DFT results

compound  symmetry  method  remark  result
TiRhAgSn  F-43m  DFT (PBEsol)  -  volume of the unit cell 262.9 Å³; number of atoms in the cell 16
cubic CaSiO3 perovskite  Pm-3m  DFT (PBEsol)  -  unit cell volume (5 atoms) 45.52 Å³
SnCuS2  Pmna  r2SCAN meta-GGA  -  volume of the unit cell 160.5 Å³; number of formula units Z 2
cubic MnZrBa$_2$O$_6$  Fm$\bar{3}$m, cubic  MACE-MPA-0 (machine-learned potential)  not the ground state  unit cell volume (40 atoms) 552.1 Å³
monoclinic ordered Ge$_{0.5}$Si$_{0.5}$O$_2$  P2$_1$/c, monoclinic  PET-MAD-S 1.6+D3(BJ) (machine-learned potential)  -  volume of the conventional unit cell (12 atoms) 101.6 Å³
LaNiTeO6  C2  r2SCAN+U  -  unit cell volume (18 atoms) 237.1 Å³
LiTiO2  I41/amd  r2SCAN meta-GGA  -  cell volume V (Z = 4) 137.5 Å³
monoclinic OsO$_4$ (osmium tetroxide)  C2/c, monoclinic  HSE06+D3  -  unit cell volume (Z = 4) 320.2 Å³
TiAl3-type Ga$_3$Ta  -  r2SCAN meta-GGA  -  unit cell volume 124.4 Å³; number of formula units Z 2
HfMo6P4  P-6m2  MACE-MPA-0 (machine-learned potential)  -  cell volume V (Z = 1) 159.9 Å³
tetragonal Ag$_3$PtSc$_4$  P4/mmm, tetragonal  HSE06 hybrid DFT  -  unit cell volume (8 atoms) 156.6 Å³
In5P3As2  R3m  r2SCAN+D4  -  cell volume (hexagonal axes) 796.7 Å³; number of atoms in the cell 30
tetragonal Al$_3$Mo$_4$  I4/mmm, tetragonal  PET-OMat-S (machine-learned potential)  -  volume of the conventional unit cell 216.8 Å³; number of formula units Z 2
tetragonal AlLi$_6$P$_3$  I$\bar{4}$m2, tetragonal  LAK  -  unit cell volume 296.4 Å³; number of formula units Z 2
wurtzite-stannite Cu$_2$CdSiSe$_4$  -  DFT (PBE)  -  cell volume V (Z = 2) 372.6 Å³; volume per atom 23.29 Å³
monoclinic MgCu$_2$SiSe$_2$Te$_2$  C2, monoclinic  DFT-LDA  -  unit cell volume 383.8 Å³; number of atoms in the cell 16
rhombohedral Mo$_2$Ta$_2$Nb$_3$  R$\bar{3}$m, rhombohedral  r2SCAN meta-GGA  -  volume of the unit cell (hexagonal axes) 361.7 Å³; number of atoms in the cell 21
hexagonal Nb$_2$VN$_3$  P$\bar{6}$m2, hexagonal  DFT (PBE)  -  volume of the unit cell (6 atoms) 61.27 Å³
ZrAu2  I4/mmm  revPBE+D3  -  conventional cell volume (6 atoms) 108.5 Å³
Pb2ZrNbO6  R3m  SevenNet-l3i5 (machine-learned potential)  -  unit cell volume (hexagonal axes) 438.1 Å³; number of atoms in the cell 30; volume per atom 14.60 Å³
orthorhombic AlRu$_2$B$_2$  Cmmm, orthorhombic  DFT (PBE)  -  cell volume (Z = 2) 106.8 Å³
orthorhombic Pt$_3$Ni$_2$Th  Imm2, orthorhombic  r2SCAN meta-GGA  -  unit cell volume 196.0 Å³; number of formula units Z 2; volume per atom 16.33 Å³
normal spinel zinc ferrite  -  HSEsol  -  unit cell volume (56 atoms) 586.3 Å³; volume per atom 10.47 Å³
hexagonal MnTlTe$_2$  P6$_3$/mmc, hexagonal  r2SCAN meta-GGA  -  unit cell volume (8 atoms) 233.4 Å³